Computed values

## Ca2Pd5Bi (I4mm)
r2SCAN meta-GGA results
DOS at the Fermi level (SOC included): 0.53 per eV per atom

## HT-YbPdSb
r2SCAN meta-GGA results
imaginary part of the interband dielectric function at 3 eV: 12
imaginary part of the interband dielectric function at 5 eV: 7.7

## Ba2Si5N8 (Pmn21), interstitial Si
r2SCAN with HSE06 band edges results
remark: further charges may be stable
(4+/2+) CTL above the VBM: 1.44 eV
(4+/2+) CTL below the CBM: 2.68 eV
(2+/+) CTL above the VBM: 2.83 eV
(2+/+) CTL below the CBM: 1.29 eV
(+/0) CTL above the VBM: 3.02 eV
(+/0) CTL below the CBM: 1.11 eV

## ZnIn$_{2}$Se$_{2}$S$_{2}$ (C2, No. 5)
r2SCAN+rVV10 and r2SCAN results
Raman shift Δν̃ of the most intense peak: 169 1/cm
area percentage of the strongest Raman peak: 44
scattering efficiency of the strongest Raman-active phonon: 2700 ×10⁻⁹ per cm per sr
total Raman scattering efficiency S: 6200 ×10⁻⁹ per cm per sr
average electronic dielectric constant: 6.24